First-principles data

crystal & symmetry & system & method & remark & result \\
\hline
RhNi2Se2 & P-1, #2 & - & DFT (r2SCAN) & - & atomic volume 14.9 Å3/atom \\
IrNiFe6 & Cmmm, #65 & - & DFT (r2SCAN) & - & 400–700 nm absorption cross section per volume of a sphere in water in the small-particle limit 14 μm²/μm³; 700–1350 nm absorption cross section per volume of a sphere in water in the small-particle limit 4.9 μm²/μm³ \\
CdxZn1−xSe (x = 0.114) & F-43m, #216 & substitutionally disordered alloy & r²SCAN+rVV10 & - & formation energy -0.81 eV per atom \\
MoTc2Si & P42/mmc & (102) surface & DFT (r2SCAN) & - & surface energy per unit area 2.26 J m⁻² \\
ordered KInI0.5Br2.5 & P1, #1 & - & DFT-LDA & doubtful: it includes the strain energy of another functional's geometry & formation energy -1.45 eV per atom \\
Sc3Ni11Ge4 & P63/mmc & - & DFT (r2SCAN) & metallic, and in good metals electrons carry most of the heat & K/μ 2.48; v_l 5.74 km/s; transverse speed of sound 2.94 km/s; Debye velocity 3.29 km/s; Debye temperature 417 K; amorphous limit of the lattice thermal conductivity 1.2 W m⁻¹ K⁻¹ \\
CuSr2O2ClBr & I4mm, #107 & point defect La_Sr (site 1 of 2), substituted fraction x = 1/10 & DFT (r2SCAN) & - & electronic density of states near the Fermi level (within about 0.4 eV) 0.103 states/eV per atom \\
Pd3FeBi2O8 & P-1, #2 & - & r²SCAN+U & - & density of states at the Fermi level 0.22 per eV per atom \\